C15 Mn2U was studied in r2SCAN meta-GGA, where its unscreened Drude plasma frequency ħω_p equals 3.05 eV, its lowest plasmon frequency equals 10.71 eV, its plasmonic quality factor −ε1/ε2 at 633 nm equals 0.26, its αs (opaque sample) equals 36 %, its daylight transmittance of a 10 nm film equals 16 % and its mean imaginary part of the interband dielectric function from 800 to 2500 nm equals 57.

scandium zinc arsenide (Sc2ZnAs) [Amm2] was studied in r2SCAN meta-GGA, where its unscreened Drude plasma frequency ħω_p equals 3.34 eV, its lowest of the three principal unscreened plasma energies equals 2.49 eV, its lowest plasmon frequency equals 15.81 eV, its αs (opaque sample) equals 55 %, its daylight transmittance of a 10 nm film equals 40 % and its bandwidth of hyperbolic dispersion equals 0.00 eV.

the Sr-Ca-Pd compound SrCaPd [Pnma] was studied in r2SCAN meta-GGA, where its unscreened Drude plasma frequency ħω_p equals 2.42 eV, its lowest of the three principal unscreened plasma energies equals 2.31 eV, its lowest plasmon frequency equals 9.12 eV, its plasmonic quality factor −ε1/ε2 at 633 nm equals 0.79, its αs (opaque sample) equals 42 % and its daylight transmittance of a 10 nm film equals 50 %.

the Mg-Zn compound MgZn [Cmcm] was studied in r2SCAN meta-GGA, where its unscreened Drude plasma frequency ħω_p equals 7.61 eV, its lowest of the three principal unscreened plasma energies equals 6.28 eV, its lowest plasmon frequency equals 11.66 eV, its plasmonic quality factor −ε1/ε2 at 633 nm equals 0.84, its αs (opaque sample) equals 21 % and its daylight transmittance of a 10 nm film equals 11 %.

Mg2Pd5Au2 [C2/m] was studied in r2SCAN meta-GGA, where its unscreened Drude plasma frequency ħω_p equals 4.81 eV, its lowest of the three principal unscreened plasma energies equals 4.48 eV, its plasmonic quality factor −ε1/ε2 at 633 nm equals 0.44, its αs (opaque sample) equals 35 %, its daylight transmittance of a 10 nm film equals 27 % and its bandwidth of hyperbolic dispersion equals 0.00 eV.

Within r2SCAN meta-GGA, the La-Au-Ga compound La8AuGa2 [C2/m] is found to have an unscreened Drude plasma frequency ħω_p of 2.16 eV, a lowest of the three principal unscreened plasma energies of 1.75 eV, a lowest plasmon frequency of 11.56 eV, a plasmonic quality factor −ε1/ε2 at 633 nm of 0.38, an αs (opaque sample) of 34 % and a daylight transmittance of a 10 nm film of 20 %.

the Cu-Au-Al compound Cu4AuAl [C2/m] was studied in r2SCAN meta-GGA, where its unscreened Drude plasma frequency ħω_p equals 8.16 eV, its lowest of the three principal unscreened plasma energies equals 7.93 eV, its lowest plasmon frequency equals 11.58 eV, its plasmonic quality factor −ε1/ε2 at 633 nm equals 2.1, its αs (opaque sample) equals 22 % and its daylight transmittance of a 10 nm film equals 44 %.

Within r2SCAN meta-GGA, Nb5Ga4 [P63/mcm] is found to have an unscreened Drude plasma frequency ħω_p of 2.62 eV, a lowest of the three principal unscreened plasma energies of 2.43 eV, a lowest plasmon frequency of 18.94 eV, a plasmonic quality factor −ε1/ε2 at 633 nm of 0.03, an αs (opaque sample) of 43 % and a daylight transmittance of a 10 nm film of 23 %.